DFT results

AuCuNa4As2 (C2/m); r2SCAN meta-GGA; number of electrons in occupied 3d states per Cu atom 9.8; barycentre of the filled part of the Cu 3d band referenced to the valence band edge E_v -2.36 eV; number of electrons in occupied 5d states per Au atom 9.7; barycentre of the filled part of the Au 5d band referenced to the valence band edge E_v -4.42 eV; number of electrons in occupied 4s states per As atom 1.7; barycentre of the filled part of the As 4s band referenced to the valence band edge E_v -10.39 eV